According to GFN1-xTB (tight binding), Ga4As3Bi in P-43m has a unit-cell volume (8 atoms) of 218.6 Å³.
At the PBEsol level, Cd3PbSe2Te2 in Pmm2 shows a unit-cell volume (Z = 1) of 269.7 Å³.
At the PBEsol level, Nb5Mn2 in R-3m shows a unit-cell volume (hexagonal axes, Z = 3) of 323.8 Å³.
According to r²SCAN, BeLiP in P6_3/mmc has a unit-cell volume (Z = 2) of 84.66 Å³ and a volume per atom of 14.11 Å³.